At the r2SCAN+rVV10 level, orthorhombic Cs$_{3}$ICl$_{6}$ in Pbam, No. 55 shows a 5p orbital population per Cs atom (occupied states) of 6.0, a VBM-referenced center of mass of the occupied Cs 5p partial DOS of -6.46 eV, a 5p orbital population per I atom (occupied states) of 4.0, a 3p orbital population per Cl atom (occupied states) of 5.6 and a VBM-referenced center of mass of the occupied Cl 3p partial DOS of -1.50 eV.